Crystal & Space group & Case & Functional & Remark & Result \\
\hline
Cr₃Ti₅O₁₆ & #8 & - & r²SCAN+U & - & cell volume per atom 10.1 Å^3/atom \\
SrHfF₆ & #225 & - & DFT (r2SCAN) & - & bulk modulus 52 GPa \\
cassiterite (SnO₂) & - & La_Sn defect & DD-RSH-CAM & further charges may be stable & (0/−) level relative to the valence band maximum 1.86 eV; (0/−) level's depth below the conduction band minimum 2.29 eV \\
RbBaCu₂F₈ & #82 & - & DFT (r2SCAN) & - & formation energy per atom -2.54 eV per atom \\